SevenNet-0 (machine-learned potential) predicts that tetragonal Sr$_4$Mg$_3$ (I4/mmm, #139) has a conventional cell volume of 564.8 Å³ and a number of atoms in the cell of 14.
r²SCAN+rVV10 gives Sc$_2$AlC MAX phase a unit cell volume (Z = 2) of 140.6 Å³ and a volume per atom of 17.58 Å³.
DFT-LDA predicts that trigonal HfSnS$_4$ (P$\bar{3}$m1, #164) has a conventional cell volume of 127.3 Å³, a number of atoms in the cell of 6 and a volume per atom of 21.21 Å³.
DFT (r2SCAN) predicts that KPb2 (P63/mmc) has a conventional cell volume of 423.0 Å³ and a number of atoms in the cell of 12.
BEEF-vdW predicts that orthorhombic PdCuAsSeS (Cmc2$_1$, #36) has a unit cell volume (20 atoms) of 393.4 Å³.
DFT (r2SCAN) gives NiPd5Zn4 (P4/mmm) a unit cell volume of 137.2 Å³ and a number of atoms in the cell of 10.
r²SCAN+U gives monoclinic PuP$_2$IO$_8$ (C2/m, #12) a unit-cell volume (Z = 2) of 462.7 Å³ and a volume per atom of 19.28 Å³.
PET-OMat-S (machine-learned potential) gives TaTi4WRu6 (Imm2) a conventional cell volume of 358.0 Å³, a number of atoms in the cell of 24 and a volume per atom of 14.92 Å³.
PBE+D4 predicts that hawleyite (CdS) has a unit-cell volume (Z = 4) of 201.7 Å³.
PET-OMAD-S (machine-learned potential) predicts that NaBi (P4/mmm) has a unit-cell volume (2 atoms) of 55.57 Å³ and a volume per atom of 27.79 Å³.
PET-OMat-S (machine-learned potential) gives tetragonal Au$_2$AgIn$_2$Sn (P$\bar{4}$m2, #115) a volume of the conventional unit cell of 143.5 Å³ and a number of formula units Z of 1.
DFT-LDA gives MgRu2Al3 (P4/mmm) a conventional cell volume of 86.15 Å³ and a number of formula units Z of 1.
DFT (PBE) predicts that HfGeSiO6 (P2) has a unit-cell volume of 168.1 Å³ and a number of atoms in the cell of 9.
r²SCAN+rVV10 gives rhombohedral CaScSb$_2$ (R$\bar{3}$m, #166) a cell volume V (hexagonal axes, 12 atoms) of 340.3 Å³.
HSE03 gives monoclinic NbTa$_2$W$_5$ (Pm, #6) a unit cell volume of 131.7 Å³ and a number of atoms in the cell of 8.
DFT (r2SCAN) gives Sr3MgIn (Cmcm) a volume of the conventional unit cell (Z = 4) of 775.8 Å³.
SevenNet-l3i5 (machine-learned potential) gives rhombohedral MgLi (R$\bar{3}$m, #166) a unit-cell volume (hexagonal axes) of 127.3 Å³ and a number of atoms in the cell of 6.
r²SCANh predicts that orthorhombic InGaP$_2$ (Cmmm, #65) has a unit-cell volume of 1148 Å³ and a number of formula units Z of 12.
DFT (PBEsol) predicts that orthorhombic AlGa$_3$N$_2$AsSb (Pmm2, #25) has a unit cell volume (Z = 1) of 137.1 Å³.
DFT (PBEsol) gives trigonal Co$_2$Pd (P$\bar{3}$m1, #164) a volume of the unit cell (3 atoms) of 36.00 Å³ and a volume per atom of 12.00 Å³.
DFT (PBEsol) predicts that tetragonal Ti$_{10}$Zn$_8$InGa (I4/mmm, #139) has a unit cell volume of 608.1 Å³ and a number of formula units Z of 2.
PW91 gives rhombohedral GeSb$_2$Se$_2$Te$_2$ (R3m, #160) a unit cell volume (hexagonal axes, 21 atoms) of 606.6 Å³ and a volume per atom of 28.89 Å³.
PET-OMat-S (machine-learned potential) gives In3PSb2 (P3m1) a volume of the unit cell (Z = 1) of 198.5 Å³.
vdW-DF3-opt2 predicts that laitakarite (Bi$_4$Se$_3$) has a unit cell volume (hexagonal axes) of 639.6 Å³ and a number of atoms in the cell of 21.
MS0 gives monoclinic RbTlI$_2$O$_6$ (Pm, #6) a cell volume V (Z = 1) of 187.7 Å³ and a volume per atom of 18.77 Å³.
DFT (r2SCAN) predicts that Yb2W2C3 (C2/m) has a volume of the conventional unit cell (Z = 2) of 205.1 Å³.
DFT (r2SCAN) gives trigonal ScHf$_3$C$_2$S$_2$ (P3m1, #156) a volume of the conventional unit cell (8 atoms) of 119.7 Å³.
DFT (r2SCAN) gives orthorhombic InAlSbAs (Pmm2, #25) a volume of the conventional unit cell (4 atoms) of 114.9 Å³ and a volume per atom of 28.73 Å³.
DFT (PBEsol) predicts that trigonal TiCo$_2$P$_2$ (P$\bar{3}$m1, #164) has a conventional cell volume (5 atoms) of 63.08 Å³.
DFT (r2SCAN) gives monoclinic Ru$_2$WO$_6$ (P2$_1$/c, #14) a unit cell volume (Z = 4) of 387.0 Å³ and a volume per atom of 10.75 Å³.
r²SCAN+rVV10 predicts that monoclinic PbThF$_6$ (C2, #5) has a conventional cell volume (Z = 6) of 661.4 Å³.
DFT (PBEsol) gives trigonal YAl$_4$BN$_6$ (P3m1, #156) a unit cell volume of 129.5 Å³ and a number of atoms in the cell of 12.